Q: What does r²SCAN+U give for Fe₆O₃₄P₈Rb₇Sm (P-1)?
A: The elastic constant C$_{11}$ is 89.3 GPa, the elastic constant C$_{12}$ is 44.5 GPa, the elastic constant C$_{13}$ is 28.9 GPa, the elastic constant C$_{22}$ is 72.5 GPa, the elastic constant C$_{23}$ is 34.8 GPa and the elastic constant C$_{33}$ is 93.0 GPa.

Q: What does r²SCAN+rVV10 give for C20H10N4O2 (P-1)?
A: The elastic constant C$_{44}$ is 9.7 GPa, the elastic constant C$_{55}$ is 10.4 GPa, the elastic constant C$_{66}$ is 10.6 GPa, the elastic constant C$_{14}$ is -2.8 GPa, the elastic constant C$_{15}$ is -0.6 GPa and the elastic constant C$_{16}$ is 2.0 GPa.

Task: estimate the DFT (r2SCAN) result for Pd$_{2}$SrO$_{4}$ (I4$_{1}$/a, tetragonal).
Answer: elastic constant C$_{11}$ 134 GPa, elastic constant C$_{12}$ 76.9 GPa, elastic constant C$_{13}$ 80.9 GPa, elastic constant C$_{33}$ 274 GPa, elastic constant C$_{44}$ 45.6 GPa and elastic constant C$_{66}$ 38.7 GPa

Task: estimate the DFT (r2SCAN) result for Ni$_{3}$Nb$_{2}$S$_{8}$ (Pbam, orthorhombic).
Answer: elastic constant C$_{11}$ 42.3 GPa, elastic constant C$_{12}$ 14.6 GPa, elastic constant C$_{13}$ 12.1 GPa, elastic constant C$_{22}$ 69.0 GPa, elastic constant C$_{23}$ 15.6 GPa and elastic constant C$_{33}$ 179 GPa

Task: estimate the DFT (r2SCAN) result for Au$_{2}$AgV (P4/mmm, tetragonal).
Answer: elastic constant C$_{11}$ 175 GPa, elastic constant C$_{12}$ 93.6 GPa, elastic constant C$_{13}$ 114 GPa, elastic constant C$_{33}$ 180 GPa, elastic constant C$_{44}$ 60.8 GPa and elastic constant C$_{66}$ 34.9 GPa

Q: What does r²SCAN+rVV10 give for Y2GaTe (Cmcm)?
A: The elastic constant C$_{11}$ is 119 GPa, the elastic constant C$_{12}$ is 39.5 GPa, the elastic constant C$_{13}$ is 54.1 GPa, the elastic constant C$_{22}$ is 128 GPa, the elastic constant C$_{23}$ is 32.4 GPa and the elastic constant C$_{33}$ is 122 GPa.

Q: What does r²SCAN+rVV10 give for Ga$_{3}$ZnSb$_{4}$ (I$\bar{4}$2m, tetragonal)?
A: The elastic constant C$_{11}$ is 74.3 GPa, the elastic constant C$_{12}$ is 44.5 GPa, the elastic constant C$_{13}$ is 45.3 GPa, the elastic constant C$_{33}$ is 73.3 GPa, the elastic constant C$_{44}$ is 29.3 GPa and the elastic constant C$_{66}$ is 27.6 GPa.

Q: What does DFT (r2SCAN) give for IrMg$_{3}$Y (P2$_{1}$/m, monoclinic)?
A: The elastic constant C$_{11}$ is 112 GPa, the elastic constant C$_{12}$ is 34.5 GPa, the elastic constant C$_{13}$ is 34.0 GPa, the elastic constant C$_{22}$ is 112 GPa, the elastic constant C$_{23}$ is 26.0 GPa and the elastic constant C$_{33}$ is 110 GPa.

Q: What does DFT (r2SCAN) give for La2SiO4(CN2) (P-1)?
A: The elastic constant C$_{24}$ is 24.3 GPa, the elastic constant C$_{25}$ is 14.2 GPa, the elastic constant C$_{26}$ is 15.5 GPa, the elastic constant C$_{34}$ is 20.8 GPa, the elastic constant C$_{35}$ is 12.8 GPa and the elastic constant C$_{36}$ is -9.2 GPa.

Task: estimate the DFT (r2SCAN) result for MgCuAg$_{2}$Ba$_{2}$F$_{14}$ (C2/c, monoclinic).
Answer: elastic constant C$_{44}$ 19.0 GPa, elastic constant C$_{55}$ 22.3 GPa, elastic constant C$_{66}$ 20.7 GPa, elastic constant C$_{15}$ -1.0 GPa, elastic constant C$_{25}$ -1.3 GPa and elastic constant C$_{35}$ 0.0 GPa

Q: What does DFT (r2SCAN) give for SrSbO$_{2}$F (P2$_{1}$/m, monoclinic)?
A: The elastic constant C$_{11}$ is 44.5 GPa, the elastic constant C$_{12}$ is 28.2 GPa, the elastic constant C$_{13}$ is 20.9 GPa, the elastic constant C$_{22}$ is 120 GPa, the elastic constant C$_{23}$ is 28.9 GPa and the elastic constant C$_{33}$ is 67.7 GPa.

Q: What does DFT (r2SCAN) give for CuPt$_{6}$Rh (P4/mmm, tetragonal)?
A: The elastic constant C$_{11}$ is 339 GPa, the elastic constant C$_{12}$ is 209 GPa, the elastic constant C$_{13}$ is 210 GPa, the elastic constant C$_{33}$ is 337 GPa, the elastic constant C$_{44}$ is 106 GPa and the elastic constant C$_{66}$ is 102 GPa.

Q: What does DFT (r2SCAN) give for Ir$_{3}$Rh$_{2}$V$_{3}$ (Immm, orthorhombic)?
A: The elastic constant C$_{11}$ is 419 GPa, the elastic constant C$_{12}$ is 258 GPa, the elastic constant C$_{13}$ is 220 GPa, the elastic constant C$_{22}$ is 365 GPa, the elastic constant C$_{23}$ is 200 GPa and the elastic constant C$_{33}$ is 421 GPa.

Task: estimate the DFT (r2SCAN) result for Ca4Mg (C2/m).
Answer: elastic constant C$_{44}$ 17.3 GPa, elastic constant C$_{55}$ 9.6 GPa, elastic constant C$_{66}$ 16.7 GPa, elastic constant C$_{15}$ 9.8 GPa, elastic constant C$_{25}$ 0.3 GPa and elastic constant C$_{35}$ -9.7 GPa

Q: What does DFT (r2SCAN) give for CaY5Rh6 (Immm)?
A: The elastic constant C$_{11}$ is 162 GPa, the elastic constant C$_{12}$ is 80.0 GPa, the elastic constant C$_{13}$ is 85.8 GPa, the elastic constant C$_{22}$ is 166 GPa, the elastic constant C$_{23}$ is 81.7 GPa and the elastic constant C$_{33}$ is 162 GPa.

Q: What does DFT (r2SCAN) give for PtEr$_{3}$ (Pnma, orthorhombic)?
A: The elastic constant C$_{44}$ is -0.1 GPa, the elastic constant C$_{55}$ is 27.9 GPa and the elastic constant C$_{66}$ is 30.3 GPa.

Q: What does DFT (r2SCAN) give for In$_{2}$Ni$_{4}$YCa (Pmm2, orthorhombic)?
A: The elastic constant C$_{44}$ is 19.3 GPa, the elastic constant C$_{55}$ is 51.5 GPa and the elastic constant C$_{66}$ is 72.7 GPa.

Q: What does DFT (r2SCAN) give for Ga$_{3}$NiLa$_{3}$ (C2/m, monoclinic) (remark: elastically unstable)?
A: The elastic constant C$_{11}$ is 62.3 GPa, the elastic constant C$_{12}$ is 37.6 GPa, the elastic constant C$_{13}$ is 45.4 GPa, the elastic constant C$_{22}$ is 83.3 GPa, the elastic constant C$_{23}$ is 50.4 GPa and the elastic constant C$_{33}$ is 74.9 GPa.

Task: estimate the DFT (r2SCAN) result for Mn2N (P42/mnm).
Answer: elastic constant C$_{11}$ 175 GPa, elastic constant C$_{12}$ 134 GPa, elastic constant C$_{13}$ 65.4 GPa, elastic constant C$_{33}$ 236 GPa, elastic constant C$_{44}$ 105 GPa and elastic constant C$_{66}$ 84.2 GPa

Task: estimate the DFT (r2SCAN) result for aluminum vanadate (P$\bar{1}$, triclinic).
Answer: elastic constant C$_{44}$ 62.5 GPa, elastic constant C$_{55}$ 53.2 GPa, elastic constant C$_{66}$ 61.1 GPa, elastic constant C$_{14}$ 4.2 GPa, elastic constant C$_{15}$ 13.2 GPa and elastic constant C$_{16}$ 13.4 GPa

Q: What does DFT (r2SCAN) give for Ga$_{2}$Ir$_{2}$Sr$_{2}$B (C2/m, monoclinic)?
A: The elastic constant C$_{46}$ is -1.0 GPa.

Task: estimate the DFT (r2SCAN) result for Zr$_{5}$HfN$_{5}$ (C2/m, monoclinic).
Answer: elastic constant C$_{11}$ 398 GPa, elastic constant C$_{12}$ 160 GPa, elastic constant C$_{13}$ 135 GPa, elastic constant C$_{22}$ 398 GPa, elastic constant C$_{23}$ 160 GPa and elastic constant C$_{33}$ 394 GPa

Task: estimate the r²SCAN+rVV10 result for N$_{2}$H$_{8}$Mo$_{4}$O$_{13}$ (P$\bar{1}$, triclinic).
Answer: elastic constant C$_{11}$ 51.4 GPa, elastic constant C$_{12}$ 25.4 GPa, elastic constant C$_{13}$ 17.7 GPa, elastic constant C$_{22}$ 73.7 GPa, elastic constant C$_{23}$ 28.4 GPa and elastic constant C$_{33}$ 65.8 GPa

Q: What does DFT (r2SCAN) give for SnCoLa$_{3}$ (P$\bar{1}$, triclinic)?
A: The elastic constant C$_{24}$ is 9.3 GPa, the elastic constant C$_{25}$ is -2.9 GPa, the elastic constant C$_{26}$ is -2.3 GPa, the elastic constant C$_{34}$ is 2.6 GPa, the elastic constant C$_{35}$ is -4.2 GPa and the elastic constant C$_{36}$ is -2.1 GPa.

Task: estimate the r²SCAN+rVV10 result for SnBa$_{2}$S$_{5}$ (P2$_{1}$/c, monoclinic).
Answer: elastic constant C$_{46}$ 0.3 GPa

Task: estimate the r²SCAN+U result for SrAg2MnV2O8 (C2/c).
Answer: elastic constant C$_{11}$ 53.8 GPa, elastic constant C$_{12}$ 45.8 GPa, elastic constant C$_{13}$ 68.1 GPa, elastic constant C$_{22}$ 134 GPa, elastic constant C$_{23}$ 79.7 GPa and elastic constant C$_{33}$ 135 GPa

Q: What does DFT (r2SCAN) give for VTi$_{5}$C$_{3}$ (Cmmm, orthorhombic)?
A: The elastic constant C$_{44}$ is 111 GPa, the elastic constant C$_{55}$ is 109 GPa and the elastic constant C$_{66}$ is 87.2 GPa.

Task: estimate the DFT (r2SCAN) result for Sc2ZrPtO (P4/mmm).
Answer: elastic constant C$_{11}$ 266 GPa, elastic constant C$_{12}$ 101 GPa, elastic constant C$_{13}$ 87.3 GPa, elastic constant C$_{33}$ 302 GPa, elastic constant C$_{44}$ 64.5 GPa and elastic constant C$_{66}$ 48.1 GPa

Task: estimate the DFT (r2SCAN) result for AlPt$_{2}$CaGe (P4/nmm, tetragonal).
Answer: elastic constant C$_{11}$ 138 GPa, elastic constant C$_{12}$ 76.8 GPa, elastic constant C$_{13}$ 111 GPa, elastic constant C$_{33}$ 189 GPa, elastic constant C$_{44}$ 48.1 GPa and elastic constant C$_{66}$ 1.7 GPa

Q: What does DFT (r2SCAN) give for BaGaBO$_{3}$F$_{2}$ (P6$_{3}$/m, hexagonal)?
A: The elastic constant C$_{11}$ is 169 GPa, the elastic constant C$_{12}$ is 76.9 GPa, the elastic constant C$_{13}$ is 40.8 GPa, the elastic constant C$_{33}$ is 91.8 GPa and the elastic constant C$_{44}$ is 41.0 GPa.

Task: estimate the r²SCAN+rVV10 result for InBa$_{2}$SbO (P2$_{1}$/m, monoclinic).
Answer: elastic constant C$_{11}$ 59.1 GPa, elastic constant C$_{12}$ 18.4 GPa, elastic constant C$_{13}$ 19.9 GPa, elastic constant C$_{22}$ 76.2 GPa, elastic constant C$_{23}$ 35.7 GPa and elastic constant C$_{33}$ 51.5 GPa

Q: What does r²SCAN+rVV10 give for C$_{6}$H$_{7}$N$_{2}$NaO$_{6}$ (P$\bar{1}$, triclinic)?
A: The elastic constant C$_{24}$ is -4.0 GPa, the elastic constant C$_{25}$ is -0.8 GPa, the elastic constant C$_{26}$ is 4.5 GPa, the elastic constant C$_{34}$ is -9.4 GPa, the elastic constant C$_{35}$ is -2.5 GPa and the elastic constant C$_{36}$ is 2.2 GPa.